DFT results

| formula | symmetry | method | remark | result |
|---|---|---|---|---|
| Al6Fe | Cmcm | r2SCAN | - | ⟨ε_2^inter⟩ (800–2500 nm) 41 |
| Cu2Pt8Fe | C2/m | r2SCAN | metallic, and in good metals electrons carry most of the heat | K/G 3.13; speed of longitudinal sound waves 4.33 km s⁻¹; v_t 2.05 km s⁻¹; average sound velocity 2.30 km s⁻¹; Debye temperature θ_D 282 K; lower limit of lattice thermal conductivity 0.79 W m⁻¹ K⁻¹ |
| Hf2Zr2Ni2In5 | P2/m | r2SCAN | - | cell volume per atom 20.1 Å³ per atom |
| C9H23N3Si | P-1 | r2SCAN+rVV10 | - | energy above the ground-state hull 179 meV atom⁻¹; cohesive energy 4.09 eV atom⁻¹; mass per unit volume 1.14 g/cm³ |